Calculated properties

According to r²SCAN+D4, perovskite KTaO3 has a volume of the unit cell of 63.30 Å³, a number of formula units Z of 1 and a volume per atom of 12.66 Å³.
At the LDA+U level, tetragonal LaPtSn2Si [No. 107] shows a unit-cell volume (10 atoms) of 220.1 Å³.
At the PET-OMat-S (machine-learned potential) level, trigonal TaWCo [No. 156] shows a unit cell volume (3 atoms) of 45.59 Å³.
According to DFT-PBEsol, tetragonal LaAg2AlPb [No. 123] has a conventional cell volume of 231.4 Å³, a number of atoms in the cell of 10 and a volume per atom of 23.14 Å³.
At the vdW-DF-C09 level, monoclinic Bi4SeS3Cl4 [No. 6] shows a unit-cell volume of 306.4 Å³, a number of formula units Z of 1 and a volume per atom of 25.53 Å³.
According to DFT-r2SCAN, tetragonal HfTi2VO8 [No. 115] has a unit-cell volume of 142.1 Å³ and a number of formula units Z of 1.
At the WC level, smithsonite (ZnCO3) [No. 167] shows a conventional cell volume (hexagonal axes) of 279.1 Å³ and a number of formula units Z of 6.
According to DFT-r2SCAN, BaZnSiO4 [P63] has a unit-cell volume (14 atoms) of 209.4 Å³.
According to DFT-PBEsol, tetragonal Pb2ZrSnO6 [No. 123] has a unit-cell volume (10 atoms) of 137.9 Å³.
At the r²SCAN+U level, orthorhombic CrIrO4 [No. 65] shows a unit cell volume (12 atoms) of 122.5 Å³.
According to SevenNet-l3i5 (machine-learned potential), tetragonal BaLaCo2O5 [No. 123] has a unit-cell volume of 123.4 Å³, a number of atoms in the cell of 9 and a volume per atom of 13.71 Å³.
At the r²SCANh level, BaSrTi2O6 [P4mm] shows a volume of the conventional unit cell (10 atoms) of 123.5 Å³.
At the DFT-PBEsol level, chalcopyrite MgGeAs2 shows a cell volume (16 atoms) of 393.6 Å³.
At the DFT-PBEsol level, alpha-Ta shows a cell volume of 35.37 Å³ and a number of atoms in the cell of 2.
According to r²SCAN-L, tetragonal SrMg2Sn2 [No. 139] has a volume of the conventional unit cell (Z = 2) of 279.1 Å³.
According to r²SCAN+rVV10, hexagonal InNbO2 [No. 187] has a unit-cell volume of 53.72 Å³ and a number of formula units Z of 1.
At the DFT-PBEsol level, tetragonal TaCoNi2Al4 [No. 123] shows a unit cell volume of 103.4 Å³, a number of formula units Z of 1 and a volume per atom of 12.92 Å³.
According to DFT-PBE, B2 ScZn [No. 221] has a volume of the conventional unit cell of 37.64 Å³ and a number of formula units Z of 1.
At the DFT-HSE06 level, Ta3Ti4 [I4/mmm] (remark: doubtful: it relaxed to a cell whose proportions differ from the given one's by over 8%) shows a unit cell volume (14 atoms) of 246.3 Å³.
According to DFT-PBE, hexagonal GdHgCd [No. 194] has a volume of the conventional unit cell (Z = 2) of 150.2 Å³.
According to DFT-r2SCAN, Ir4Pt5 [I4/mmm] has a cell volume V (Z = 2) of 267.3 Å³.
According to SevenNet-l3i5 (machine-learned potential), rhombohedral Mg2HgZn2Se5 [No. 160] has a unit cell volume (hexagonal axes) of 792.2 Å³ and a number of formula units Z of 3.
At the DFT-r2SCAN level, rhombohedral TlZnGaO4 [No. 160] shows a unit-cell volume (hexagonal axes, Z = 3) of 257.5 Å³.
According to DFT-r2SCAN, rhombohedral Co3NiIr4As24 [No. 148] has a unit cell volume (hexagonal axes, Z = 3) of 1773 Å³.